First-principles data

r2SCAN+rVV10 gives a film of Pt(111) [Fm-3m] on NbAu2(10-10) [P6/mmm] an ideal work of separation of 5.45 J/m², a shortest interatomic distance across the interface of 2.68 Å and a work function of Pt minus that of NbAu2 of 1.80 eV. r2SCAN+rVV10 predicts that Cmce P(010) on I-42m Cu2ZnGeSe4(101) has an ideal work of separation of 0.34 J/m², a shortest interatomic distance across the interface of 2.24 Å and an interfacial dipole energy of -0.44 eV. r2SCAN+rVV10 gives a film of AlGaN2(100) [Pmc21] [wurtzite (11-20)] on Ga2O3(01-12) [R-3c] an ideal work of separation of 3.63 J/m², a shortest interatomic distance across the interface of 1.81 Å and an interfacial dipole energy of -0.19 eV. r2SCAN+rVV10 gives Fddd InOF(100) on I-42d CuGaSe2(110) an ideal work of separation of 0.866 J/m², a shortest interatomic distance across the interface of 1.86 Å and an interfacial dipole energy of 0.897 eV.